First-principles data

crystal, symmetry, theory, MCA constant [MJ/m³], MAE [meV per magnetic atom], spin magnetization μ₀M [T]
LiMnF4, No. 109, r²SCAN + spin-orbit coupling, -0.86, -0.36, 0.70